Calculated properties

GeSiC (P-3m1)
functional: HSE12s
lowest optical phonon at the zone centre (negative if imaginary): 107.6 cm⁻¹

CsAg2ScP2O8 (P-3m1)
functional: HSE12
lowest optical phonon at the zone centre (negative if imaginary): -167.3 cm⁻¹

Pb<sub>3</sub>GeO (Pm-3m)
functional: PBEsol
lowest optical phonon at the zone centre (negative if imaginary): -28.49 cm⁻¹

Nb5Ru3 (P4/mmm)
functional: PBEsol
lowest optical phonon at the zone centre (negative if imaginary): 65.54 cm⁻¹